Formula & Space group & Theory & Result \\
\hline
AuPt$_{2}$ & Fd$\bar{3}$m & PBE & unit cell volume (24 atoms) 418.3 Å³; volume per atom 17.43 Å³ \\
NiZr$_{3}$ & Pm$\bar{3}$n & EAM (force field) & unit cell volume 158.4 Å³; number of formula units Z 2 \\